DFT results

| compound | symmetry | system | functional | result |
|---|---|---|---|---|
| CdSnSbAs | #9 | calculated at 600 K | r2SCAN+rVV10 | single-grain lattice thermal conductivity κ_l (a axis, 100 nm grain) 1.3 W/(m·K); intragrain lattice thermal conductivity along b for a grain size of 100 nm 1.2 W/(m·K); lattice thermal conductivity along the c axis within a single 100 nm grain 1.2 W/(m·K) |
| Ca3P2 | #12 | calculated at 300 K | r2SCAN+rVV10 | single-grain lattice thermal conductivity κ_l (a axis, 100 nm grain) 1.9 W/(m·K); intragrain lattice thermal conductivity along b for a grain size of 100 nm 2.1 W/(m·K); lattice thermal conductivity along the c axis within a single 100 nm grain 2.0 W/(m·K) |
| MgGa2SnN4 | #121 | calculated at 600 K | r2SCAN | single-grain lattice thermal conductivity κ_l (a axis, 100 nm grain) 14 W/(m·K); intragrain lattice thermal conductivity along b for a grain size of 100 nm 14 W/(m·K); lattice thermal conductivity along the c axis within a single 100 nm grain 13 W/(m·K) |
| BaGe2As2 | #105 | calculated at 300 K | r2SCAN+rVV10 | single-grain lattice thermal conductivity κ_l (a axis, 100 nm grain) 1.0 W/(m·K); intragrain lattice thermal conductivity along b for a grain size of 100 nm 1.0 W/(m·K); lattice thermal conductivity along the c axis within a single 100 nm grain 0.99 W/(m·K) |
| Ba2MgBi2 | #36 | calculated at 300 K | r2SCAN+rVV10 | single-grain lattice thermal conductivity κ_l (a axis, 100 nm grain) 1.5 W/(m·K); intragrain lattice thermal conductivity along b for a grain size of 100 nm 0.70 W/(m·K); lattice thermal conductivity along the c axis within a single 100 nm grain 0.98 W/(m·K) |
| MgMnVF6 | #102 | calculated at 300 K | r2SCAN+U | single-grain lattice thermal conductivity κ_l (a axis, 100 nm grain) 5.7 W/(m·K); intragrain lattice thermal conductivity along b for a grain size of 100 nm 5.7 W/(m·K); lattice thermal conductivity along the c axis within a single 100 nm grain 6.5 W/(m·K) |
| BaSrTi2N4 | #99 | calculated at 600 K | r2SCAN | single-grain lattice thermal conductivity κ_l (a axis, 100 nm grain) 3.7 W/(m·K); intragrain lattice thermal conductivity along b for a grain size of 100 nm 3.7 W/(m·K); lattice thermal conductivity along the c axis within a single 100 nm grain 2.0 W/(m·K) |
| Hf2N2S | #164 | calculated at 300 K | r2SCAN | single-grain lattice thermal conductivity κ_l (a axis, 100 nm grain) 11 W/(m·K); intragrain lattice thermal conductivity along b for a grain size of 100 nm 11 W/(m·K); lattice thermal conductivity along the c axis within a single 100 nm grain 4.1 W/(m·K) |
| LaLuO3 | R-3 | at 600 K | r2SCAN | single-grain lattice thermal conductivity κ_l (a axis, 100 nm grain) 2.6 W/(m·K); intragrain lattice thermal conductivity along b for a grain size of 100 nm 2.6 W/(m·K); lattice thermal conductivity along the c axis within a single 100 nm grain 2.1 W/(m·K) |
| SnP2N4 | #35 | calculated at 300 K | r2SCAN | single-grain lattice thermal conductivity κ_l (a axis, 100 nm grain) 4.5 W/(m·K); intragrain lattice thermal conductivity along b for a grain size of 100 nm 4.2 W/(m·K); lattice thermal conductivity along the c axis within a single 100 nm grain 4.2 W/(m·K) |
| ZnGaAlTe4 | #82 | calculated at 600 K | r2SCAN+rVV10 | single-grain lattice thermal conductivity κ_l (a axis, 100 nm grain) 1.9 W/(m·K); intragrain lattice thermal conductivity along b for a grain size of 100 nm 1.9 W/(m·K); lattice thermal conductivity along the c axis within a single 100 nm grain 2.0 W/(m·K) |
| double perovskite LiLa2OsO6 | - | calculated at 300 K | r2SCAN | single-grain lattice thermal conductivity κ_l (a axis, 100 nm grain) 2.5 W/(m·K); intragrain lattice thermal conductivity along b for a grain size of 100 nm 1.8 W/(m·K); lattice thermal conductivity along the c axis within a single 100 nm grain 2.5 W/(m·K) |
| Zn3BeS4 | I-42m | at 300 K | r2SCAN | single-grain lattice thermal conductivity κ_l (a axis, 100 nm grain) 6.5 W/(m·K); intragrain lattice thermal conductivity along b for a grain size of 100 nm 6.5 W/(m·K); lattice thermal conductivity along the c axis within a single 100 nm grain 5.8 W/(m·K) |
| BaMn2P2 | I4/mmm | at 300 K | r2SCAN | single-grain lattice thermal conductivity κ_l (a axis, 100 nm grain) 4.9 W/(m·K); intragrain lattice thermal conductivity along b for a grain size of 100 nm 4.9 W/(m·K); lattice thermal conductivity along the c axis within a single 100 nm grain 1.9 W/(m·K) |
| Li3SrMnN3 | R-3 | at 600 K | r2SCAN | single-grain lattice thermal conductivity κ_l (a axis, 100 nm grain) 2.1 W/(m·K); intragrain lattice thermal conductivity along b for a grain size of 100 nm 2.1 W/(m·K); lattice thermal conductivity along the c axis within a single 100 nm grain 1.6 W/(m·K) |
| YScO3 | #185 | calculated at 600 K | r2SCAN | single-grain lattice thermal conductivity κ_l (a axis, 100 nm grain) 4.4 W/(m·K); intragrain lattice thermal conductivity along b for a grain size of 100 nm 4.4 W/(m·K); lattice thermal conductivity along the c axis within a single 100 nm grain 3.8 W/(m·K) |
| Ba2SrTe3 | #164 | calculated at 300 K | r2SCAN+rVV10 | single-grain lattice thermal conductivity κ_l (a axis, 100 nm grain) 4.6 W/(m·K); intragrain lattice thermal conductivity along b for a grain size of 100 nm 4.6 W/(m·K); lattice thermal conductivity along the c axis within a single 100 nm grain 4.5 W/(m·K) |
| Cu2NiO3 | #59 | calculated at 300 K | r2SCAN+U | single-grain lattice thermal conductivity κ_l (a axis, 100 nm grain) 15 W/(m·K); intragrain lattice thermal conductivity along b for a grain size of 100 nm 7.7 W/(m·K); lattice thermal conductivity along the c axis within a single 100 nm grain 6.0 W/(m·K) |
| BaPr2ZnS5 | #140 | calculated at 300 K | r2SCAN | single-grain lattice thermal conductivity κ_l (a axis, 100 nm grain) 1.1 W/(m·K); intragrain lattice thermal conductivity along b for a grain size of 100 nm 1.1 W/(m·K); lattice thermal conductivity along the c axis within a single 100 nm grain 1.0 W/(m·K) |
| Sm3GaO6 | #36 | calculated at 600 K | r2SCAN | single-grain lattice thermal conductivity κ_l (a axis, 100 nm grain) 2.0 W/(m·K); intragrain lattice thermal conductivity along b for a grain size of 100 nm 1.8 W/(m·K); lattice thermal conductivity along the c axis within a single 100 nm grain 2.5 W/(m·K) |
| SrCuScSe2S | Cmcm | at 600 K | r2SCAN | single-grain lattice thermal conductivity κ_l (a axis, 100 nm grain) 1.8 W/(m·K); intragrain lattice thermal conductivity along b for a grain size of 100 nm 0.80 W/(m·K); lattice thermal conductivity along the c axis within a single 100 nm grain 1.3 W/(m·K) |
| Er3NiGaS7 | #173 | calculated at 300 K | r2SCAN | single-grain lattice thermal conductivity κ_l (a axis, 100 nm grain) 0.98 W/(m·K); intragrain lattice thermal conductivity along b for a grain size of 100 nm 0.98 W/(m·K); lattice thermal conductivity along the c axis within a single 100 nm grain 1.6 W/(m·K) |
| CaFe2(P2O7)2 | #2 | calculated at 600 K | r2SCAN+U | single-grain lattice thermal conductivity κ_l (a axis, 100 nm grain) 1.6 W/(m·K); intragrain lattice thermal conductivity along b for a grain size of 100 nm 1.8 W/(m·K); lattice thermal conductivity along the c axis within a single 100 nm grain 1.4 W/(m·K) |
| BiInTeO6 | #163 | calculated at 600 K | r2SCAN | single-grain lattice thermal conductivity κ_l (a axis, 100 nm grain) 2.0 W/(m·K); intragrain lattice thermal conductivity along b for a grain size of 100 nm 2.0 W/(m·K); lattice thermal conductivity along the c axis within a single 100 nm grain 1.8 W/(m·K) |
| Rb2UO4 | I4/mmm | at 300 K | r2SCAN | single-grain lattice thermal conductivity κ_l (a axis, 100 nm grain) 3.7 W/(m·K); intragrain lattice thermal conductivity along b for a grain size of 100 nm 3.7 W/(m·K); lattice thermal conductivity along the c axis within a single 100 nm grain 1.2 W/(m·K) |
| AuRhS2 | #15 | calculated at 300 K | r2SCAN | single-grain lattice thermal conductivity κ_l (a axis, 100 nm grain) 4.9 W/(m·K); intragrain lattice thermal conductivity along b for a grain size of 100 nm 8.6 W/(m·K); lattice thermal conductivity along the c axis within a single 100 nm grain 8.2 W/(m·K) |
| MnSc2VO6 | P1 | at 300 K | r2SCAN+U | single-grain lattice thermal conductivity κ_l (a axis, 100 nm grain) 5.0 W/(m·K); intragrain lattice thermal conductivity along b for a grain size of 100 nm 4.8 W/(m·K); lattice thermal conductivity along the c axis within a single 100 nm grain 4.7 W/(m·K) |
| defect chalcopyrite MnGa2Se4 | - | calculated at 300 K | r2SCAN | single-grain lattice thermal conductivity κ_l (a axis, 100 nm grain) 2.9 W/(m·K); intragrain lattice thermal conductivity along b for a grain size of 100 nm 2.9 W/(m·K); lattice thermal conductivity along the c axis within a single 100 nm grain 4.3 W/(m·K) |
| KCuNpS3 | #63 | calculated at 300 K | r2SCAN | single-grain lattice thermal conductivity κ_l (a axis, 100 nm grain) 3.2 W/(m·K); intragrain lattice thermal conductivity along b for a grain size of 100 nm 0.48 W/(m·K); lattice thermal conductivity along the c axis within a single 100 nm grain 2.3 W/(m·K) |
| PdAuF5 | P-1 | at 300 K | r2SCAN | single-grain lattice thermal conductivity κ_l (a axis, 100 nm grain) 1.9 W/(m·K); intragrain lattice thermal conductivity along b for a grain size of 100 nm 2.3 W/(m·K); lattice thermal conductivity along the c axis within a single 100 nm grain 2.5 W/(m·K) |
| BaMg3TiN4 | #8 | calculated at 300 K | r2SCAN | single-grain lattice thermal conductivity κ_l (a axis, 100 nm grain) 4.2 W/(m·K); intragrain lattice thermal conductivity along b for a grain size of 100 nm 8.0 W/(m·K); lattice thermal conductivity along the c axis within a single 100 nm grain 4.1 W/(m·K) |
| Zr(SO4)2 | Pnma | at 300 K | r2SCAN | single-grain lattice thermal conductivity κ_l (a axis, 100 nm grain) 1.2 W/(m·K) |